Computed values

When K2CaUSe4 [P2/m] is calculated with r2SCAN+rVV10, the nearest neighbours (U–Se) is 2.80 Å, the nearest neighbours (Ca–Se) is 2.95 Å and the nearest neighbours (K–Se) is 3.23 Å.

We ran r2SCAN on OsHgAc2O8 [C2/m] and found that its electron density of states mass is 2.5 m_e, its effective density of conduction states at 300 K is 9.8e+19 per cm³, its distance to the next conduction band is 0.26 eV, its hole mass is 4.0 m_e, its hole density of states mass is 4.8 m_e and its effective density of valence states at 300 K is 2.6e+20 per cm³.

When Al4P3Sb [P3m1] is calculated with HSE06, the volume is 22.5 Å³/atom.

When CdSiSbAs [I2_12_12_1] is calculated with r2SCAN, the mean electron effective mass is 0.06 m_e.

We ran optPBE-vdW on Mn2TaP2 [I4/mmm] (cell parameters taken from ZrMn2P2) and found that its computed band gap is 0.00 eV.

We ran HSE06 on AlNiSr2 [R3m] and found that its lowest optical phonon at the zone centre (negative if imaginary) is 62.23 cm⁻¹.

When Cd2Ba2O2TeS [P3m1] is calculated with r2SCAN+rVV10, the electron density of states mass is 0.31 m_e, the effective density of conduction states at 300 K is 4.4e+18 per cm³, the distance to the next conduction band is 1.47 eV, the hole mass is 0.75 m_e, the hole density of states mass is 2.2 m_e and the effective density of valence states at 300 K is 8.1e+19 per cm³.

When a two-dimensional (2D) nanosheet of ZrHfS2Te2 (+1.5% in-plane uniaxial strain perpendicular to the shortest lattice vector, other dimensions fixed) is calculated with PBEsol (remark: without LO-TO splitting), the highest zone-center phonon frequency is 302 cm-1.

We ran r2SCAN on Zr2Al [I4/mcm] and found that its volume is 21.0 Å³/atom.

When Al2In4N5As [P3m1] is calculated with PBEsol, the volume is 15.6 Å³/atom.

When Au4Ag3Mg2 [C2/m] is calculated with r2SCAN, the permittivity at 633 nm (ε1) is -17 and the permittivity at 633 nm (ε2) is 6.1.

We ran r2SCAN on Sn4InPd15 [P4/mmm] and found that its electrons per atom (filled shells, Pd 4d) is 9.4, its band centre from the Fermi level (filled shells, Pd 4d) is -2.59 eV, its electrons per atom (filled shells, In 5s) is 1.1, its band centre from the Fermi level (filled shells, In 5s) is -5.81 eV, its electrons per atom (filled shells, In 5p) is 1.9 and its band centre from the Fermi level (filled shells, In 5p) is -3.56 eV.

We ran r2SCAN with HSE06 band edges on copper at the zinc position (CuZn) in 15R-ZnS [R3m] (site at 0 0 0, multiplicity 3, Wyckoff letter a) (remark: further charges may be stable) and found that its emission width at 300 K (electron capture at charge 0) is 0.25 eV.

When RhCoCa3O6 [R-3c] is calculated with HSE06, the computed band gap is 1.55 eV.

When mobile holes (h⁺) in SnAu2K2S4 [P-1] is calculated with HSE06+SOC, the Seebeck coefficient at 600 K (doping 1e+18 per cm³) is 610 μV/K, the Seebeck coefficient at 600 K (doping 1e+19 per cm³) is 412 μV/K, the Seebeck coefficient at 600 K (doping 1e+20 per cm³) is 220 μV/K and the Seebeck coefficient at 600 K (doping 1e+21 per cm³) is 62 μV/K.

When KH7C3O3 [C2/m] is calculated with r2SCAN+rVV10, the energy above hull is 167 meV/atom, the cohesive energy is 4.19 eV/atom and the density is 1.81 g/cm³.

When P63/mmc Nb4AlC3(0001) on Cmcm BaZnOS(010) is calculated with r2SCAN+rVV10 with HSE06 band edges (remark: this method failed a lab check: a barrier's change between two metals on one substrate), the electron barrier is 0.71 eV and the hole barrier is 2.67 eV.

When Au4Pd3Y [I4/mmm] is calculated with r2SCAN, the states at Fermi level with spin-orbit coupling is 0.48 per eV per atom.

We ran r2SCAN on Co5B16 [Pmma] (at 600 kelvin) and found that its median free path (heat carriers) is 24 nm, its median speed (heat carriers) is 4.9 km/s and its median lifetime (heat carriers) is 5.2 ps.

We ran HSE06+SOC on AlN/AlGaN (50% Al) (substrate: Al0.8125Ga0.1875N(0001)) and found that its electron barrier from the first layer into the second is -0.812 eV, its computed first layer's gap is 5.531 eV and its computed second layer's gap is 4.345 eV.

We ran r2SCAN on Pd4Ti3Sb4 [I-42m] and found that its powder d is 43.0 pm/V, its largest d with pump and harmonic polarised alike is 58.7 pm/V and its Miller ratio is 0.006 pm/V.

We ran HSE06 on interstitial H in Ag2CdSiTe4 [I-42m] and found that its transition level above valence band (+1/-1) is 0.58 eV and its transition level below conduction band (+1/-1) is 0.53 eV.

We ran r2SCAN+rVV10 on CuGdCaTe3 [Cmcm] and found that its energy above hull is 15 meV/atom, its cohesive energy is 4.35 eV/atom, its density is 6.27 g/cm³ and its formation energy with spin-orbit coupling is -1.322 eV/atom.

We ran r2SCAN+U and HSE06 on Sr3Mn2TiO9 [P-3m1] and found that its highest polar longitudinal frequency is 801 cm-1.

We ran r2SCAN on GaTiMn2 [Fm-3m] and found that its mean Bader basin volume (Mn) is 14.5 Å³, its mean Bader basin volume (Ti) is 11.3 Å³ and its mean Bader basin volume (Ga) is 16.7 Å³.

We ran PBE0 on the nitrogen-hydrogen pair (N_O–H_i) in hexagonal La2O3 [P-3m1] (remark: the host may rearrange around N_O–H_i(+6); N_O–H_i(+6) may not be converged; N_O–H_i(+5) may not be converged) and found that its transition level above valence band (+6/+5) is 1.28 eV.

When KAgAl2Br8 [P-3] is calculated with r2SCAN+rVV10, the energy above hull is 6 meV/atom, the cohesive energy is 3.22 eV/atom and the density is 3.79 g/cm³.

When Mo2W2Se3Te5 [Cm] is calculated with mTASK, the mean electron effective mass is 0.60 m_e.

We ran PBEsol on Zn5Hg3S8 [P3m1] and found that its mean electron effective mass is 0.08 m_e.

When hydrogen at the oxygen position (HO) in amorphous Sc40O60 (at.%) (averaged over sites) is calculated with HSE06 (remark: this method missed its lab check; a learned potential made the glass; only 2 of 6 sites gave a value), the vertical level above valence band (charge 0 to -1) is 5.59 eV and the vertical level below conduction band (charge 0 to -1) is 0.00 eV.

We ran r2SCAN on a neutral chromium vacancy (VCr) in CrBa3O5 [I4/mcm] (calculated in a cell of 36 atoms) and found that its mean outward shift of the defect site's first shell of neighbours is 0.350 Å and its largest shift of a host atom is 0.432 Å.

When C16H14Cl2N2 [P-1] is calculated with r2SCAN+rVV10, the electron density of states mass is 4.5 m_e, the effective density of conduction states at 300 K is 2.4e+20 per cm³, the distance to the next conduction band is 0.02 eV, the hole mass is 12 m_e, the hole density of states mass is 12 m_e and the effective density of valence states at 300 K is 1.1e+21 per cm³.